Calculated properties

We ran DFT-r2SCAN on Zr3NiPd3As4 (Pm) (remark: metallic, and in good metals electrons carry most of the heat) and found that its bulk/shear modulus ratio is 2.45, its speed of longitudinal sound waves is 5.09 km/s, its transverse sound velocity is 2.62 km/s, its Debye sound velocity v_D is 2.93 km/s, its Debye temperature (Θ_D) is 334 K and its amorphous limit of the lattice thermal conductivity is 0.84 W m-1 K-1.
When Ta5NbIr2 (P-4m2) is calculated with DFT-r2SCAN (remark: metallic, and in good metals electrons carry most of the heat), the bulk/shear modulus ratio is 1.94, the speed of longitudinal sound waves is 5.05 km/s, the transverse sound velocity is 2.79 km/s, the Debye sound velocity v_D is 3.11 km/s, the Debye temperature (Θ_D) is 361 K and the amorphous limit of the lattice thermal conductivity is 0.90 W m-1 K-1.
When Ca₂YZn₆ (P6/mmm) is calculated with DFT-r2SCAN (remark: metallic, and in good metals electrons carry most of the heat), the bulk/shear modulus ratio is 2.26, the speed of longitudinal sound waves is 4.14 km/s, the transverse sound velocity is 2.19 km/s, the Debye sound velocity v_D is 2.44 km/s, the Debye temperature (Θ_D) is 264 K and the amorphous limit of the lattice thermal conductivity is 0.63 W m-1 K-1.
We ran DFT-r2SCAN on Y₂Zn₆Ge₃ (P6̄2m) (remark: metallic, and in good metals electrons carry most of the heat) and found that its bulk/shear modulus ratio is 1.60, its speed of longitudinal sound waves is 4.94 km/s, its transverse sound velocity is 2.88 km/s, its Debye sound velocity v_D is 3.20 km/s, its Debye temperature (Θ_D) is 364 K and its amorphous limit of the lattice thermal conductivity is 0.87 W m-1 K-1.
When Ga₂SeS₂ (Imm2) is calculated with DFT-r2SCAN, the bulk/shear modulus ratio is 1.53, the speed of longitudinal sound waves is 4.06 km/s, the transverse sound velocity is 2.40 km/s, the Debye sound velocity v_D is 2.66 km/s, the Debye temperature (Θ_D) is 279 K and the amorphous limit of the lattice thermal conductivity is 0.61 W m-1 K-1.
When Pd₆Ag₂P (Fm3̄m) is calculated with DFT-r2SCAN (remark: metallic, and in good metals electrons carry most of the heat), the bulk/shear modulus ratio is 5.41, the speed of longitudinal sound waves is 4.26 km/s, the transverse sound velocity is 1.64 km/s, the Debye sound velocity v_D is 1.86 km/s, the Debye temperature (Θ_D) is 220 K and the amorphous limit of the lattice thermal conductivity is 0.66 W m-1 K-1.
When SrNiAgGe (P4/nmm) is calculated with DFT-r2SCAN (remark: metallic, and in good metals electrons carry most of the heat), the bulk/shear modulus ratio is 3.17, the speed of longitudinal sound waves is 3.40 km/s, the transverse sound velocity is 1.60 km/s, the Debye sound velocity v_D is 1.80 km/s, the Debye temperature (Θ_D) is 192 K and the amorphous limit of the lattice thermal conductivity is 0.47 W m-1 K-1.
We ran DFT-r2SCAN on Rb₂CeUN₄ (P2/m) and found that its bulk/shear modulus ratio is 2.36, its speed of longitudinal sound waves is 4.57 km/s, its transverse sound velocity is 2.38 km/s, its Debye sound velocity v_D is 2.66 km/s, its Debye temperature (Θ_D) is 300 K and its amorphous limit of the lattice thermal conductivity is 0.74 W m-1 K-1.
When CaLaAgTeSe2 (Cmcm) is calculated with r2SCAN+rVV10, the bulk/shear modulus ratio is 3.28, the speed of longitudinal sound waves is 3.16 km/s, the transverse sound velocity is 1.47 km/s, the Debye sound velocity v_D is 1.66 km/s, the Debye temperature (Θ_D) is 162 K and the amorphous limit of the lattice thermal conductivity is 0.36 W m-1 K-1.
When Hf4SbAsP2 (P-6m2) is calculated with DFT-r2SCAN (remark: metallic, and in good metals electrons carry most of the heat), the bulk/shear modulus ratio is 1.69, the speed of longitudinal sound waves is 4.88 km/s, the transverse sound velocity is 2.81 km/s, the Debye sound velocity v_D is 3.12 km/s, the Debye temperature (Θ_D) is 344 K and the amorphous limit of the lattice thermal conductivity is 0.80 W m-1 K-1.
We ran DFT-r2SCAN on La₂Pt₄InSi₃ (P4̄m2) (remark: metallic, and in good metals electrons carry most of the heat) and found that its bulk/shear modulus ratio is 3.32, its speed of longitudinal sound waves is 4.29 km/s, its transverse sound velocity is 1.99 km/s, its Debye sound velocity v_D is 2.24 km/s, its Debye temperature (Θ_D) is 249 K and its amorphous limit of the lattice thermal conductivity is 0.64 W m-1 K-1.
We ran r2SCAN+rVV10 on BaLaAuTe3 (Cmcm) and found that its bulk/shear modulus ratio is 2.49, its speed of longitudinal sound waves is 2.91 km/s, its transverse sound velocity is 1.49 km/s, its Debye sound velocity v_D is 1.67 km/s, its Debye temperature (Θ_D) is 154 K and its amorphous limit of the lattice thermal conductivity is 0.32 W m-1 K-1.
When Ga₄HCl₆ (Pmn2₁) is calculated with r2SCAN+rVV10, the bulk/shear modulus ratio is 2.12, the speed of longitudinal sound waves is 2.94 km/s, the transverse sound velocity is 1.58 km/s, the Debye sound velocity v_D is 1.77 km/s, the Debye temperature (Θ_D) is 183 K and the amorphous limit of the lattice thermal conductivity is 0.41 W m-1 K-1.
When VMoSb₄ (Cm) is calculated with DFT-r2SCAN (remark: metallic, and in good metals electrons carry most of the heat), the bulk/shear modulus ratio is 1.39, the speed of longitudinal sound waves is 4.70 km/s, the transverse sound velocity is 2.85 km/s, the Debye sound velocity v_D is 3.15 km/s, the Debye temperature (Θ_D) is 337 K and the amorphous limit of the lattice thermal conductivity is 0.75 W m-1 K-1.
We ran DFT-r2SCAN on Pd₁₂AgB₄ (Im3̄) (remark: metallic, and in good metals electrons carry most of the heat) and found that its bulk/shear modulus ratio is 5.94, its speed of longitudinal sound waves is 4.43 km/s, its transverse sound velocity is 1.64 km/s, its Debye sound velocity v_D is 1.86 km/s, its Debye temperature (Θ_D) is 231 K and its amorphous limit of the lattice thermal conductivity is 0.74 W m-1 K-1.
We ran DFT-r2SCAN on Ba3Sc2O6 (I4/mmm) and found that its bulk/shear modulus ratio is 2.10, its speed of longitudinal sound waves is 5.56 km/s, its transverse sound velocity is 3.00 km/s, its Debye sound velocity v_D is 3.35 km/s, its Debye temperature (Θ_D) is 390 K and its amorphous limit of the lattice thermal conductivity is 0.98 W m-1 K-1.
When Ba₂MnGaTe₅ (Cmc2₁) is calculated with r2SCAN+rVV10 (remark: metallic, and in good metals electrons carry most of the heat), the bulk/shear modulus ratio is 2.07, the speed of longitudinal sound waves is 2.91 km/s, the transverse sound velocity is 1.58 km/s, the Debye sound velocity v_D is 1.76 km/s, the Debye temperature (Θ_D) is 162 K and the amorphous limit of the lattice thermal conductivity is 0.32 W m-1 K-1.
We ran DFT-r2SCAN on RhPtAuIn (Pmmm) (remark: metallic, and in good metals electrons carry most of the heat) and found that its bulk/shear modulus ratio is 3.38, its speed of longitudinal sound waves is 4.11 km/s, its transverse sound velocity is 1.89 km/s, its Debye sound velocity v_D is 2.13 km/s, its Debye temperature (Θ_D) is 250 K and its amorphous limit of the lattice thermal conductivity is 0.68 W m-1 K-1.
When Nb₂V₃Pt (P6₃/mmc) is calculated with DFT-r2SCAN (remark: metallic, and in good metals electrons carry most of the heat), the bulk/shear modulus ratio is 2.41, the speed of longitudinal sound waves is 5.94 km/s, the transverse sound velocity is 3.07 km/s, the Debye sound velocity v_D is 3.44 km/s, the Debye temperature (Θ_D) is 412 K and the amorphous limit of the lattice thermal conductivity is 1.1 W m-1 K-1.
When CuInZrSe₂S (Cmcm) is calculated with DFT-r2SCAN, the bulk/shear modulus ratio is 1.47, the speed of longitudinal sound waves is 3.71 km/s, the transverse sound velocity is 2.22 km/s, the Debye sound velocity v_D is 2.45 km/s, the Debye temperature (Θ_D) is 259 K and the amorphous limit of the lattice thermal conductivity is 0.57 W m-1 K-1.
When CrMn₅Co₂ (I4/mmm) is calculated with DFT-r2SCAN (remark: metallic, and in good metals electrons carry most of the heat), the bulk/shear modulus ratio is 1.38, the speed of longitudinal sound waves is 5.45 km/s, the transverse sound velocity is 3.31 km/s, the Debye sound velocity v_D is 3.66 km/s, the Debye temperature (Θ_D) is 465 K and the amorphous limit of the lattice thermal conductivity is 1.2 W m-1 K-1.
We ran DFT-r2SCAN on BiRuO₄ (Cmcm) and found that its bulk/shear modulus ratio is 2.38, its speed of longitudinal sound waves is 5.15 km/s, its transverse sound velocity is 2.67 km/s, its Debye sound velocity v_D is 2.99 km/s, its Debye temperature (Θ_D) is 379 K and its amorphous limit of the lattice thermal conductivity is 1.1 W m-1 K-1.
When CsCu4Se3 (P4/mmm) is calculated with DFT-r2SCAN (remark: metallic, and in good metals electrons carry most of the heat), the bulk/shear modulus ratio is 2.63, the speed of longitudinal sound waves is 3.25 km/s, the transverse sound velocity is 1.63 km/s, the Debye sound velocity v_D is 1.83 km/s, the Debye temperature (Θ_D) is 197 K and the amorphous limit of the lattice thermal conductivity is 0.48 W m-1 K-1.
When Ta₂VFe₅B₂ (P4/mbm) is calculated with DFT-r2SCAN (remark: metallic, and in good metals electrons carry most of the heat), the bulk/shear modulus ratio is 1.40, the speed of longitudinal sound waves is 6.29 km/s, the transverse sound velocity is 3.81 km/s, the Debye sound velocity v_D is 4.21 km/s, the Debye temperature (Θ_D) is 565 K and the amorphous limit of the lattice thermal conductivity is 1.6 W m-1 K-1.
When AgSnTeSe (R3̄m) is calculated with r2SCAN+rVV10 (remark: metallic, and in good metals electrons carry most of the heat), the bulk/shear modulus ratio is 2.57, the speed of longitudinal sound waves is 2.97 km/s, the transverse sound velocity is 1.50 km/s, the Debye sound velocity v_D is 1.69 km/s, the Debye temperature (Θ_D) is 168 K and the amorphous limit of the lattice thermal conductivity is 0.37 W m-1 K-1.
We ran DFT-r2SCAN on Sr2RhPd3Ga4 (P-4m2) (remark: metallic, and in good metals electrons carry most of the heat) and found that its bulk/shear modulus ratio is 3.16, its speed of longitudinal sound waves is 4.19 km/s, its transverse sound velocity is 1.98 km/s, its Debye sound velocity v_D is 2.23 km/s, its Debye temperature (Θ_D) is 246 K and its amorphous limit of the lattice thermal conductivity is 0.62 W m-1 K-1.
When SrCa₂SiO (P4/mmm) is calculated with DFT-r2SCAN, the bulk/shear modulus ratio is 1.22, the speed of longitudinal sound waves is 6.35 km/s, the transverse sound velocity is 3.97 km/s, the Debye sound velocity v_D is 4.38 km/s, the Debye temperature (Θ_D) is 462 K and the amorphous limit of the lattice thermal conductivity is 1.0 W m-1 K-1.
We ran DFT-r2SCAN on Rb₃Sn₂(SO₄)₂Cl₃ (C2/m) and found that its bulk/shear modulus ratio is 1.91, its speed of longitudinal sound waves is 3.24 km/s, its transverse sound velocity is 1.80 km/s, its Debye sound velocity v_D is 2.00 km/s, its Debye temperature (Θ_D) is 215 K and its amorphous limit of the lattice thermal conductivity is 0.49 W m-1 K-1.
When CrRu₄Al₃ (P4/mmm) is calculated with DFT-r2SCAN (remark: metallic, and in good metals electrons carry most of the heat), the bulk/shear modulus ratio is 1.79, the speed of longitudinal sound waves is 6.81 km/s, the transverse sound velocity is 3.86 km/s, the Debye sound velocity v_D is 4.29 km/s, the Debye temperature (Θ_D) is 540 K and the amorphous limit of the lattice thermal conductivity is 1.4 W m-1 K-1.
We ran DFT-r2SCAN on Y₁₂Ni₆Sn (Im3̄) (remark: metallic, and in good metals electrons carry most of the heat) and found that its bulk/shear modulus ratio is 2.12, its speed of longitudinal sound waves is 4.22 km/s, its transverse sound velocity is 2.27 km/s, its Debye sound velocity v_D is 2.53 km/s, its Debye temperature (Θ_D) is 260 K and its amorphous limit of the lattice thermal conductivity is 0.58 W m-1 K-1.
We ran DFT-r2SCAN on Ca₄Zn₃Ga₅ (Pm) (remark: metallic, and in good metals electrons carry most of the heat) and found that its bulk/shear modulus ratio is 1.32, its speed of longitudinal sound waves is 4.88 km/s, its transverse sound velocity is 2.99 km/s, its Debye sound velocity v_D is 3.30 km/s, its Debye temperature (Θ_D) is 358 K and its amorphous limit of the lattice thermal conductivity is 0.80 W m-1 K-1.
When YAlS₃ (Pnma) is calculated with DFT-r2SCAN, the bulk/shear modulus ratio is 2.07, the speed of longitudinal sound waves is 6.37 km/s, the transverse sound velocity is 3.45 km/s, the Debye sound velocity v_D is 3.85 km/s, the Debye temperature (Θ_D) is 428 K and the amorphous limit of the lattice thermal conductivity is 1.0 W m-1 K-1.